First-principles data

At the r2SCAN+D4 level, AlGeTe3 [R-3] shows a net magnetic moment of 0.00 μB per formula unit.